First-principles data

[HSE06] orthorhombic GdScO3, ε = -3% along [001], all other strain components zero: lowest zone-centre optic mode frequency (negative when imaginary) = 88.85 cm^-1
[r2SCAN+rVV10] Cd1 Cu2 Se2 Sn1 Te2 (Fmm2): average on-site harmonic force constant for copper = 62 N/m, average on-site harmonic force constant for cadmium = 79 N/m, average on-site harmonic force constant for tin = 156 N/m, average on-site harmonic force constant for tellurium = 126 N/m, average on-site harmonic force constant for selenium = 115 N/m